DFT-r2SCAN run on Mn4AuAlC2 (space group P-6m2) finished: energy above hull = 76 meV/atom, cohesive energy = 4.55 eV/atom, states at Fermi level = 0.16 per eV per atom, unenhanced Sommerfeld coefficient = 3.04 mJ/(mol K²), density = 8.22 g/cm³, formation energy with spin-orbit coupling = -0.159 eV/atom
DFT-r2SCAN run on La5Al9 (space group R-3m) finished: energy above hull = 18 meV/atom, cohesive energy = 4.23 eV/atom, states at Fermi level = 0.67 per eV per atom, unenhanced Sommerfeld coefficient = 22.1 mJ/(mol K²), density = 4.71 g/cm³
r2SCAN+rVV10 run on SrLa3Te4 (space group Cmmm) finished: energy above hull = 26 meV/atom, cohesive energy = 4.95 eV/atom, states at Fermi level = 0.56 per eV per atom, unenhanced Sommerfeld coefficient = 10.48 mJ/(mol K²), density = 6.14 g/cm³, formation energy with spin-orbit coupling = -1.858 eV/atom
DFT-r2SCAN run on La8Au2Zn (space group C2/m) finished: energy above hull = 12 meV/atom, cohesive energy = 4.01 eV/atom, states at Fermi level = 1.02 per eV per atom, unenhanced Sommerfeld coefficient = 26.5 mJ/(mol K²), density = 7.60 g/cm³, formation energy with spin-orbit coupling = -0.412 eV/atom
DFT-r2SCAN run on FeCoPt (space group Imm2) finished: energy above hull = 65 meV/atom, cohesive energy = 5.23 eV/atom, states at Fermi level = 0.45 per eV per atom, unenhanced Sommerfeld coefficient = 3.18 mJ/(mol K²), density = 13.22 g/cm³, formation energy with spin-orbit coupling = -0.193 eV/atom
DFT-r2SCAN run on CaCoZn (space group Cm) finished: energy above hull = 117 meV/atom, cohesive energy = 2.81 eV/atom, states at Fermi level = 0.29 per eV per atom, unenhanced Sommerfeld coefficient = 2.07 mJ/(mol K²), density = 4.84 g/cm³
DFT-r2SCAN run on Zr6Co2Pd (space group Immm) finished: energy above hull = 63 meV/atom, cohesive energy = 5.54 eV/atom, states at Fermi level = 0.89 per eV per atom, unenhanced Sommerfeld coefficient = 18.90 mJ/(mol K²), density = 7.36 g/cm³
DFT-r2SCAN run on Sr2Au3In2 (space group Cmcm) finished: energy above hull = 3 meV/atom, cohesive energy = 3.38 eV/atom, states at Fermi level = 0.41 per eV per atom, unenhanced Sommerfeld coefficient = 6.72 mJ/(mol K²), density = 9.15 g/cm³, formation energy with spin-orbit coupling = -0.724 eV/atom
DFT-r2SCAN run on MgPt2Ga (space group I4/mmm) finished: energy above hull = 20 meV/atom, cohesive energy = 4.78 eV/atom, states at Fermi level = 0.20 per eV per atom, unenhanced Sommerfeld coefficient = 1.84 mJ/(mol K²), density = 13.46 g/cm³, formation energy with spin-orbit coupling = -0.766 eV/atom
DFT-r2SCAN run on Sr2PdAu3 (space group Pmm2) finished: energy above hull = 25 meV/atom, cohesive energy = 3.73 eV/atom, states at Fermi level = 0.35 per eV per atom, unenhanced Sommerfeld coefficient = 4.86 mJ/(mol K²), density = 9.64 g/cm³, formation energy with spin-orbit coupling = -0.727 eV/atom
r2SCAN+rVV10 run on ordered Y2Te2.5Se0.5 (space group C2/m) finished: energy above hull = 96 meV/atom, cohesive energy = 4.93 eV/atom, states at Fermi level = 0.06 per eV per atom, unenhanced Sommerfeld coefficient = 0.70 mJ/(mol K²), density = 5.34 g/cm³, formation energy with spin-orbit coupling = -1.667 eV/atom
DFT-r2SCAN run on Zr6Rh5Au (space group Immm) finished: energy above hull = 101 meV/atom, cohesive energy = 6.12 eV/atom, states at Fermi level = 0.91 per eV per atom, unenhanced Sommerfeld coefficient = 25.7 mJ/(mol K²), density = 9.61 g/cm³, formation energy with spin-orbit coupling = -0.733 eV/atom
DFT-r2SCAN run on Co2Al (space group P-3m1) finished: energy above hull = 36 meV/atom, cohesive energy = 4.67 eV/atom, states at Fermi level = 0.43 per eV per atom, unenhanced Sommerfeld coefficient = 3.06 mJ/(mol K²), density = 7.00 g/cm³
DFT-r2SCAN run on V2MoCr (space group F-43m) finished: energy above hull = 81 meV/atom, cohesive energy = 4.61 eV/atom, states at Fermi level = 0.89 per eV per atom, unenhanced Sommerfeld coefficient = 8.36 mJ/(mol K²), density = 7.82 g/cm³
DFT-r2SCAN run on BaNiIrP2 (space group I-4m2) finished: energy above hull = 51 meV/atom, cohesive energy = 5.01 eV/atom, states at Fermi level = 0.67 per eV per atom, unenhanced Sommerfeld coefficient = 7.90 mJ/(mol K²), density = 7.74 g/cm³, formation energy with spin-orbit coupling = -0.893 eV/atom
DFT-r2SCAN run on PdPtAgAu (space group R3m) finished: energy above hull = 55 meV/atom, cohesive energy = 4.06 eV/atom, states at Fermi level = 0.63 per eV per atom, unenhanced Sommerfeld coefficient = 5.88 mJ/(mol K²), density = 15.6 g/cm³, formation energy with spin-orbit coupling = -0.043 eV/atom
DFT-r2SCAN run on Ti6IrAu (space group Pm-3) finished: energy above hull = 3 meV/atom, cohesive energy = 5.33 eV/atom, states at Fermi level = 0.73 per eV per atom, unenhanced Sommerfeld coefficient = 13.76 mJ/(mol K²), density = 8.72 g/cm³, formation energy with spin-orbit coupling = -0.520 eV/atom
DFT-r2SCAN run on Na3CeCr2Se6 (space group C2/m) finished: energy above hull = 54 meV/atom, cohesive energy = 3.79 eV/atom, states at Fermi level = 0.27 per eV per atom, unenhanced Sommerfeld coefficient = 7.6 mJ/(mol K²), density = 4.72 g/cm³
r2SCAN+rVV10 run on Ca8Sb5P (space group I-4) finished: energy above hull = 47 meV/atom, cohesive energy = 3.70 eV/atom, states at Fermi level = 0.64 per eV per atom, unenhanced Sommerfeld coefficient = 21.1 mJ/(mol K²), density = 3.95 g/cm³, formation energy with spin-orbit coupling = -1.193 eV/atom
DFT-r2SCAN run on Zr3Pd4Zn4 (space group Immm) finished: energy above hull = 85 meV/atom, cohesive energy = 4.10 eV/atom, states at Fermi level = 0.65 per eV per atom, unenhanced Sommerfeld coefficient = 16.9 mJ/(mol K²), density = 8.86 g/cm³
DFT-r2SCAN run on HfTa2N (space group P4/nmm) finished: energy above hull = 54 meV/atom, cohesive energy = 7.68 eV/atom, states at Fermi level = 0.58 per eV per atom, unenhanced Sommerfeld coefficient = 5.44 mJ/(mol K²), density = 15.23 g/cm³, formation energy with spin-orbit coupling = -0.912 eV/atom
DFT-r2SCAN run on MnAuGa (space group P-6m2) finished: energy above hull = 41 meV/atom, cohesive energy = 3.41 eV/atom, states at Fermi level = 0.33 per eV per atom, unenhanced Sommerfeld coefficient = 2.34 mJ/(mol K²), density = 10.78 g/cm³, formation energy with spin-orbit coupling = -0.261 eV/atom
DFT-r2SCAN run on Y5Ni2Ge (space group I4/mcm) finished: energy above hull = 40 meV/atom, cohesive energy = 4.69 eV/atom, states at Fermi level = 0.88 per eV per atom, unenhanced Sommerfeld coefficient = 16.64 mJ/(mol K²), density = 5.66 g/cm³
DFT-r2SCAN run on Pr2Zn5Sn (space group Cmcm) (remark: 4f levels left out) finished: energy above hull = 0.0 meV/atom, states at Fermi level = 0.41 per eV per atom, unenhanced Sommerfeld coefficient = 7.84 mJ/(mol K²), density = 7.22 g/cm³, formation energy with spin-orbit coupling = -0.509 eV/atom